Calculated properties

r2SCAN+rVV10 gives Gd2(C3H2O6)3·6H2O(0001) surface (R32, No. 155) (Gd termination above 3 O, from the bulk band edges) an E_vac − E_CBM of 2.75 eV.
r2SCAN predicts that the strontium nickel arsenide SrNi4As2 (Cmmm, No. 65) has a spontaneous magnetization of 0.056 T and a spin polarization P at the Fermi energy of -27 %.
r2SCAN gives the hafnium zinc phosphide Hf2ZnP (P21/m, No. 11) a partial DOS of Hf 5d states at EF per eV and Hf atom of 0.76, a partial DOS of Zn 3d states at EF per eV and Zn atom of 0.024 and a partial DOS of P 3p states at EF per eV and P atom of 0.059.
r2SCAN gives Ag2MgSiTe4 (I-42m, No. 121) a formation energy from the elements of -0.33 eV atom⁻¹.
r2SCAN gives the plutonium tungsten boride PuWB4 (Pbam, No. 55) a calculated band gap of 0.00 eV.
r2SCAN gives RuP3O9 (P21/c, No. 14) a width of the fully spin-polarized energy window below the VBM of 0.37 eV and an opposite-spin conduction band edge above the CBM of 1.59 eV.
PBEsol predicts that the Sc-Ta-Co compound Sc2TaCo2 (Cmmm, No. 65) has an average volume per atom of 16.7 Å3/atom.
HSE06 predicts that the strontium scandium arsenide SrScAs (P4/nmm, No. 129) has a formation energy from the elements of -1.00 eV atom⁻¹.
r2SCAN predicts that the Y-Co-Ga compound Y2CoGa3 (Cm, No. 8) has an EFG Vzz (Co) of 3.67 ×10²¹ V/m², a cobalt electric field gradient (EFG) asymmetry parameter of 0.18, a Co quadrupolar coupling constant CQ (absolute value) of 37.3 MHz and a highest Co NQR frequency of 7.97 MHz.
r2SCAN gives the Mn-Ni-Zn compound Mn2NiZn (P4mm, No. 99) a Zn quadrupolar coupling constant CQ (absolute value) of 5.16 MHz and a highest Zn NQR frequency of 1.55 MHz.
r2SCAN+U predicts that the silver nickel fluoride Ag5Ni2F12 (C2/m, No. 12) (remark: without LO-TO splitting) has a highest optical phonon frequency at Γ of 443 cm-1.
r2SCAN gives NASICON-type NaZr2(AsO4)3 a distance to the convex hull of 0.0 meV atom⁻¹, a cohesive energy per atom of 5.33 eV atom⁻¹ and a ρ of 3.66 g/cc.